orthorhombic Al2Ca3As4 (Pnnm)
functional: r2SCAN meta-GGA
electron density of states mass: 0.67 m_e
effective density of conduction states at 300 K: 1.4e+19 per cm³
distance to the next conduction band: 0.01 eV
hole mass: 0.48 m_e
hole density of states mass: 0.75 m_e
effective density of valence states at 300 K: 1.6e+19 per cm³